{"formula": "MgZn4O5", "sg": "P2_1", "xc": "r2SCAN+rVV10", "unit cell volume [Å³]": 234.6, "number of formula units Z": 2}
{"formula": "CdB6O10", "sg": "C2", "xc": "DFT-r2SCAN", "unit cell volume (34 atoms) [Å³]": 350.2}
{"formula": "Ag3In5", "sg": "Cm", "xc": "DFT-PBEsol", "unit cell volume (16 atoms) [Å³]": 345.7}
{"formula": "Ti4GaAlN2", "sg": "P-6m2", "xc": "WC", "unit cell volume [Å³]": 102.9, "number of formula units Z": 1}